Calculated properties

Within r²SCAN+rVV10, NaAsSeS [Cc, #9] is found to have a unit cell volume of 387.8 Å³, a number of formula units Z of 4 and a volume per atom of 24.24 Å³.
Ir2Zn3Al8 [Cmmm] was studied in r²SCAN, where its cell volume V equals 429.3 Å³ and its number of atoms in the cell equals 26.
KZnP [P63/mmc, #194] was studied in r²SCAN, where its unit cell volume (6 atoms) equals 144.6 Å³.
Within PBE, YAlO3 [R-3c, #167] is found to have a unit cell volume (hexagonal axes, 30 atoms) of 311.0 Å³.
Within r²SCAN+U, GaVO3 [R3c] is found to have a unit cell volume (hexagonal axes, 30 atoms) of 299.4 Å³.
ordered CdHf0.5Zr0.5O3 [I4/m, #87] was studied in SevenNet-0 (machine-learned potential), where its cell volume V (20 atoms) equals 264.9 Å³ and its volume per atom equals 13.25 Å³.
ZnY2Cu2 [P4/mbm] was studied in r²SCAN+D3(BJ), where its unit cell volume (Z = 2) equals 195.5 Å³.
Ag4MgCdGe2Te8 [P-4, #81] was studied in r²SCAN, where its unit-cell volume equals 514.1 Å³ and its number of formula units Z equals 1.
Cs2CdTiO4 [I-4] was studied in HSE06, where its unit cell volume equals 330.2 Å³, its number of atoms in the cell equals 16 and its volume per atom equals 20.64 Å³.
PbGeH8 [Amm2, #38] was studied in rev-vdW-DF2, where its unit-cell volume (20 atoms) equals 208.6 Å³.
Zr2C [P42/mnm] was studied in r²SCAN, where its volume of the conventional unit cell (6 atoms) equals 103.1 Å³.
Fe2Pd9Bi [I4/mmm, #139] was studied in PBEsol (remark: not the ground state), where its unit cell volume equals 718.1 Å³, its number of formula units Z equals 4 and its volume per atom equals 14.96 Å³.